First-principles data

| crystal | symmetry | theory | result |
|---|---|---|---|
| Au3GaBi2 | Imm2 | DFT-r2SCAN | energy width ΔE of the hyperbolic window 0.00 eV; mean interband ε″ (800–2500 nm) 56 |
| tetragonal Mg₄RuAg₃ | P4/mmm, #123 | SCAN | DOS near E_F (about ±0.2 eV) 0.536 states/eV per atom |